Computed values

Measurements on In2Te3 (F-43m) find a cohesive energy of 2.72 eV per atom (heats of formation). Measurements on In2Te3 (cubic, F-43m) find a density of 5.75 g/cm³ (298 K). Measurements on In2Te3 (β, F-43m) find a formation enthalpy of -199 kJ/mol. Calculations on Bi2Te3-type indium(III) telluride (In2Te3) with r²SCAN+rVV10 yield an energy above hull of 50 meV/atom, a cohesive energy of 2.93 eV/atom, a states at Fermi level of 0.22 per eV per atom, an unenhanced Sommerfeld coefficient of 2.55 mJ/(mol K²), a density of 6.57 g/cm³ and a formation energy with spin-orbit coupling of -0.369 eV/atom.
Calculations on Ta2CSb2 (R-3m, No. 166) with r²SCAN+rVV10 yield an energy above hull of 91 meV/atom, a cohesive energy of 6.33 eV/atom, a states at Fermi level of 0.42 per eV per atom, an unenhanced Sommerfeld coefficient of 4.95 mJ/(mol K²), a density of 10.46 g/cm³ and a formation energy with spin-orbit coupling of -0.340 eV/atom.
With r2SCAN meta-GGA, we obtain for MgHf3Co8 (P3m1) an energy above hull of 26 meV/atom, a cohesive energy of 5.09 eV/atom, a states at Fermi level of 1.02 per eV per atom, an unenhanced Sommerfeld coefficient of 28.8 mJ/(mol K²), a density of 10.58 g/cm³ and a formation energy with spin-orbit coupling of -0.213 eV/atom.
Calculations on the Pt-Fe-Al compound Pt2FeAl (Pmmn, No. 59) with r2SCAN meta-GGA yield an energy above hull of 41 meV/atom, a cohesive energy of 5.59 eV/atom, a states at Fermi level of 0.40 per eV per atom, an unenhanced Sommerfeld coefficient of 3.72 mJ/(mol K²), a density of 13.8 g/cm³ and a formation energy with spin-orbit coupling of -0.661 eV/atom.
With r2SCAN meta-GGA, we obtain for the Hf-Mn-Ni compound Hf5Mn4Ni (P4/mmm, No. 123) an energy above hull of 110 meV/atom, a cohesive energy of 5.04 eV/atom, a states at Fermi level of 0.64 per eV per atom, an unenhanced Sommerfeld coefficient of 15.0 mJ/(mol K²), a density of 11.72 g/cm³ and a formation energy with spin-orbit coupling of -0.115 eV/atom.
With r2SCAN meta-GGA, we obtain for the Ca-Ag-Al compound CaAg2Al2 (I4/mmm, No. 139) an energy above hull of 62 meV/atom, a cohesive energy of 3.24 eV/atom, a states at Fermi level of 0.47 per eV per atom, an unenhanced Sommerfeld coefficient of 5.55 mJ/(mol K²) and a density of 4.95 g/cm³.
With r2SCAN meta-GGA, we obtain for Ca2Pd6Zn9 (P6/mmm) an energy above hull of 103 meV/atom, a cohesive energy of 2.94 eV/atom, a states at Fermi level of 0.31 per eV per atom, an unenhanced Sommerfeld coefficient of 12.6 mJ/(mol K²) and a density of 7.08 g/cm³.
Calculations on MgCoP (P4/nmm) with r2SCAN meta-GGA yield an energy above hull of 59 meV/atom, a cohesive energy of 3.84 eV/atom, a states at Fermi level of 0.42 per eV per atom, an unenhanced Sommerfeld coefficient of 2.94 mJ/(mol K²) and a density of 4.59 g/cm³.
With r2SCAN meta-GGA, we obtain for La2Nb3Si4 (P21/c) an energy above hull of 61 meV/atom, a cohesive energy of 5.80 eV/atom, a states at Fermi level of 0.53 per eV per atom, an unenhanced Sommerfeld coefficient of 11.34 mJ/(mol K²) and a density of 6.31 g/cm³.
In the lab, Mn4N (Pm-3m) shows a density of 6.789 g/cm³ (X-ray density). Calculations on ε-tetramanganese nitride (Mn4N) with r2SCAN meta-GGA yield an energy above hull of 0.0 meV/atom, a cohesive energy of 3.85 eV/atom, a states at Fermi level of 0.44 per eV per atom, an unenhanced Sommerfeld coefficient of 5.20 mJ/(mol K²) and a density of 6.19 g/cm³.
With r2SCAN meta-GGA, we obtain for the Mg-Pd-Ag compound Mg4Pd2Ag3 (P-3m1, No. 164) an energy above hull of 38 meV/atom, a cohesive energy of 3.01 eV/atom, a states at Fermi level of 0.33 per eV per atom, an unenhanced Sommerfeld coefficient of 6.93 mJ/(mol K²) and a density of 6.91 g/cm³.
Calculations on ZrIr2Pt (P4/mmm) with r2SCAN meta-GGA yield an energy above hull of 9 meV/atom, a cohesive energy of 7.30 eV/atom, a states at Fermi level of 0.42 per eV per atom, an unenhanced Sommerfeld coefficient of 3.96 mJ/(mol K²), a density of 17.78 g/cm³ and a formation energy with spin-orbit coupling of -0.884 eV/atom.
With r²SCAN+rVV10, we obtain for Fr2YbInI6 (francium ytterbium indium iodide) (Fm-3m, No. 225) an energy above hull of 26 meV/atom, a states at Fermi level of 0.68 per eV per atom, an unenhanced Sommerfeld coefficient of 16.0 mJ/(mol K²), a density of 5.36 g/cm³ and a formation energy with spin-orbit coupling of -1.380 eV/atom.
With r2SCAN meta-GGA, we obtain for the Sr-Pt-Sn compound Sr2PtSn6 (P-3m1, No. 164) an energy above hull of 60 meV/atom, a cohesive energy of 3.71 eV/atom, a states at Fermi level of 0.41 per eV per atom, an unenhanced Sommerfeld coefficient of 8.64 mJ/(mol K²), a density of 7.44 g/cm³ and a formation energy with spin-orbit coupling of -0.493 eV/atom.
With r2SCAN meta-GGA, we obtain for the Ti-Fe-Al compound Ti2Fe3Al (P63/mmc, No. 194) an energy above hull of 0.0 meV/atom, a cohesive energy of 4.80 eV/atom, a states at Fermi level of 0.44 per eV per atom, an unenhanced Sommerfeld coefficient of 6.30 mJ/(mol K²) and a density of 5.94 g/cm³.
Calculations on the Ca-La-Cu compound CaLaCu10 (Pmmm, No. 47) with r2SCAN meta-GGA yield an energy above hull of 0.0 meV/atom, a cohesive energy of 3.87 eV/atom, a states at Fermi level of 0.46 per eV per atom, an unenhanced Sommerfeld coefficient of 13.1 mJ/(mol K²) and a density of 7.46 g/cm³.